Q: What does r²SCAN with HSE06 band edges give for a Sb interstitial (Sb_i) in ordered GaSb0.125As0.875 in #216 (in the growth limit that most favours this defect)?
A: The formation energy with Fermi level at valence band top (charge +1) is 3.82 eV and the formation energy with Fermi level at valence band top (charge 0) is 3.83 eV.

Q: What does r²SCAN with HSE06 band edges give for Si substituting for P (Si_P) in MgP2 in #96 (Wyckoff site 8b, x = 0.2, y = 0.72, z = 0.44, growth conditions minimizing the defect formation energy)?
A: The formation energy with Fermi level at valence band top (charge +1) is 1.49 eV, the formation energy with Fermi level at valence band top (charge 0) is 1.90 eV and the formation energy with Fermi level at valence band top (charge -1) is 3.09 eV.

Q: What does r²SCAN with HSE06 band edges give for an Al monovacancy (V_Al) in CuAu-ordered copper aluminum disulfide (in the growth limit that most favours this defect)?
A: The formation energy with Fermi level at valence band top (charge -3) is 5.49 eV.

Q: What does r²SCAN with HSE06 band edges give for a Mg monovacancy (V_Mg) in calcium magnesium nitride in #164 (in the growth limit that most favours this defect)?
A: The formation energy with Fermi level at valence band top (charge +3) is 2.78 eV, the formation energy with Fermi level at valence band top (charge -1) is 3.92 eV and the formation energy with Fermi level at valence band top (charge -2) is 5.01 eV.

Task: estimate the r²SCAN with HSE06 band edges result for F on O's site in Cu2O3 in Fdd2 (site 8a at 0 0 0.08, in equilibrium with the phases into which the crystal would decompose) (remark: further charges may be stable).
Answer: formation energy with Fermi level at valence band top (charge +1) -1.02 eV

Q: What does r²SCAN with HSE06 band edges give for In on Sn's site in Nb2NiRuSn2 in I-42d (in the growth that favours it most)?
A: The formation energy with Fermi level at valence band top (charge 0) is 1.05 eV and the formation energy with Fermi level at valence band top (charge -1) is 1.05 eV.

Task: estimate the r²SCAN+rVV10 with HSE06 band edges result for Li substituting for In (Li_In) in zinc blende indium phosphide in #216 (in the growth limit that most favours this defect) (remark: further charges may be stable).
Answer: formation energy with Fermi level at valence band top (charge 0) 2.96 eV, formation energy with Fermi level at valence band top (charge -1) 3.01 eV and formation energy with Fermi level at valence band top (charge -2) 3.19 eV

Q: What does r²SCAN+rVV10 with HSE06 band edges give for a La monovacancy (V_La) in La2CuGaSe5 in #36 (4a site (0, 0.13, 0.38), most favorable growth conditions for the defect)?
A: The formation energy with Fermi level at valence band top (charge +1) is 2.85 eV, the formation energy with Fermi level at valence band top (charge -2) is 3.30 eV and the formation energy with Fermi level at valence band top (charge -3) is 4.04 eV.

Task: estimate the r²SCAN with HSE06 band edges result for Dy on Cu's site in CuGePS in R3m (in the growth that favours it most) (remark: further charges may be stable).
Answer: formation energy with Fermi level at valence band top (charge +2) 2.54 eV, formation energy with Fermi level at valence band top (charge +1) 3.08 eV and formation energy with Fermi level at valence band top (charge 0) 3.70 eV

Q: What does r²SCAN with HSE06 band edges give for Al substituting for Ge (Al_Ge) in Na8GeAs4 in #227 (in the growth limit that most favours this defect) (remark: further charges may be stable)?
A: The formation energy with Fermi level at valence band top (charge +1) is 0.28 eV, the formation energy with Fermi level at valence band top (charge 0) is 0.15 eV and the formation energy with Fermi level at valence band top (charge -1) is 0.80 eV.

Task: estimate the r²SCAN with HSE06 band edges result for interstitial H in CdBeS2 in I-42d (in the growth that favours it most).
Answer: formation energy with Fermi level at valence band top (charge +1) 0.18 eV and formation energy with Fermi level at valence band top (charge -1) 4.65 eV

Task: estimate the r²SCAN with HSE06 band edges result for Sb substituting for Sn (Sb_Sn) in Sr6SnO8 in #225 (in the growth limit that most favours this defect) (remark: further charges may be stable).
Answer: formation energy with Fermi level at valence band top (charge +1) -3.21 eV and formation energy with Fermi level at valence band top (charge -1) 4.30 eV

Q: What does r²SCAN with HSE06 band edges give for Al substituting for Si (Al_Si) in bridgmanite (magnesium metasilicate) (in the growth limit that most favours this defect) (remark: further charges may be stable)?
A: The formation energy with Fermi level at valence band top (charge +1) is 1.21 eV and the formation energy with Fermi level at valence band top (charge -1) is 2.23 eV.

Task: estimate the r²SCAN with HSE06 band edges result for an O interstitial (O_i) in CaCl2-type platinum dioxide (reservoirs: phases into which the host would decompose).
Answer: formation energy with Fermi level at valence band top (charge +1) 3.98 eV and formation energy with Fermi level at valence band top (charge 0) 3.86 eV

Q: What does r²SCAN with HSE06 band edges give for F substituting for O (F_O) in Pb2B2O5 in #1 (1a site (0.9, 0.43, 0.41), most favorable growth conditions for the defect) (remark: further charges may be stable)?
A: The formation energy with Fermi level at valence band top (charge +1) is -2.10 eV and the formation energy with Fermi level at valence band top (charge -1) is 4.04 eV.

Q: What does r²SCAN with HSE06 band edges give for a Zn monovacancy (V_Zn) in ordered Mg0.75Zn0.25O in #65 (in the growth limit that most favours this defect)?
A: The formation energy with Fermi level at valence band top (charge +2) is 3.89 eV, the formation energy with Fermi level at valence band top (charge -1) is 4.81 eV and the formation energy with Fermi level at valence band top (charge -2) is 6.17 eV.

Task: estimate the r²SCAN with HSE06 band edges result for S substituting for N (S_N) in Mg2NbN3 in #15 (4e site at (0, 0.1, 0.25), most favorable growth conditions for the defect) (remark: further charges may be stable).
Answer: formation energy with Fermi level at valence band top (charge 0) 2.95 eV

Q: What does r²SCAN with HSE06 band edges give for an O interstitial (O_i) in celestine (strontium sulfate) in #62 (in the growth limit that most favours this defect)?
A: The formation energy with Fermi level at valence band top (charge +2) is 1.55 eV, the formation energy with Fermi level at valence band top (charge +1) is 2.13 eV, the formation energy with Fermi level at valence band top (charge 0) is 3.60 eV, the formation energy with Fermi level at valence band top (charge -1) is 7.32 eV and the formation energy with Fermi level at valence band top (charge -2) is 10.81 eV.

Task: estimate the r²SCAN+rVV10 with HSE06 band edges result for In on Al's site in chalcopyrite InAlAs2 in I-42d (in the growth that favours it most).
Answer: formation energy with Fermi level at valence band top (charge 0) 0.10 eV

Q: What does r²SCAN with HSE06 band edges give for a Zn monovacancy (V_Zn) in ZnInAlO4 in #63 (in the growth limit that most favours this defect)?
A: The formation energy with Fermi level at valence band top (charge +2) is 3.69 eV, the formation energy with Fermi level at valence band top (charge +1) is 4.05 eV, the formation energy with Fermi level at valence band top (charge 0) is 3.59 eV, the formation energy with Fermi level at valence band top (charge -1) is 4.58 eV and the formation energy with Fermi level at valence band top (charge -2) is 6.52 eV.

Q: What does r²SCAN with HSE06 band edges give for interstitial Ag in delafossite AgScO2 in R-3m (in equilibrium with the phases into which the crystal would decompose)?
A: The formation energy with Fermi level at valence band top (charge 0) is 3.25 eV, the formation energy with Fermi level at valence band top (charge -1) is 6.21 eV and the formation energy with Fermi level at valence band top (charge -2) is 10.18 eV.

Q: What does r²SCAN+rVV10 with HSE06 band edges give for La substituting for Hg (La_Hg) in Cu2HgSiTe3Se in #8 (in the growth limit that most favours this defect)?
A: The formation energy with Fermi level at valence band top (charge +1) is 1.68 eV and the formation energy with Fermi level at valence band top (charge 0) is 2.38 eV.

Task: estimate the r²SCAN with HSE06 band edges result for Ge on As's site in Cu6As4S9 in P1 (site 1a at 0.26 0.75 1.0, in the growth that favours it most).
Answer: formation energy with Fermi level at valence band top (charge 0) 0.74 eV and formation energy with Fermi level at valence band top (charge -1) 0.78 eV

Task: estimate the r²SCAN with HSE06 band edges result for Se on S's site in BaPd2S4 in P21/m (site 2e at 0.8 0.25 0.51, in the growth that favours it most).
Answer: formation energy with Fermi level at valence band top (charge 0) -0.05 eV